Calculated properties

* In3GaP2Sb2 [R3m], +3.6% biaxial strain in the (0001) plane, other dimensions held: DFT-r2SCAN lowest Γ-point phonon frequency excluding acoustic modes (imaginary reported as negative) 34.35 1/cm
* Ag2HgGeTe3S [Cm, monoclinic], V_Te center, site 4b at 0.38 0.27 0.28: DD-RSH-CAM acceptor level (-/0) above Ev 0.73 eV, acceptor level (-/0) below Ec 0.16 eV, double acceptor level (2-/-) above Ev 0.75 eV, double acceptor level (2-/-) below Ec 0.13 eV
* Sm3Au3Bi4 [I-43d]: r²SCAN+rVV10 shifted to the HSE06 gap α_dir(589 nm) 69 per μm, ideal solar conversion efficiency of a 0.5 micron thick PV cell without phonon-assisted absorption 20.8 %
* CaLaIn [P63/mmc, hexagonal]: DFT-r2SCAN Q_LSP (−ε′/ε″) at 633 nm 0.07, solar absorptance αs (opaque) 45 %, visible light transmittance of a 10 nm film 25 %, width of the hyperbolic region 0.00 eV, average interband ε₂ between 800 and 2500 nm 28
* Fr3PaS4 [Cmmm, orthorhombic]: r²SCAN+rVV10 energy above hull (E_hull) 0.0 meV atom⁻¹, mass density 5.84 g/cm3, heat of formation with spin-orbit effects included -1.605 eV per atom
* GeMo2N4 [Cm, monoclinic]: DFT-r2SCAN volume per atom 11.2 Å3/atom
* Li8Ag32AuF39 [P1, triclinic], no spin: DFT-r2SCAN mass density 7.13 g/cm3, cohesive energy of the solid 3.28 eV per atom
* amorphous Ge46In16Se38: r²SCAN+rVV10 (remark: a learned potential made the glass) harmonic specific heat at 500 K 0.300 kJ/(kg K), harmonic specific heat at 600 K 0.301 kJ/(kg K)